compound  symmetry  theory  cohesive energy including spin-orbit coupling [eV per atom]
YZr2Ir3  P4/mmm, tetragonal  r²SCAN  6.61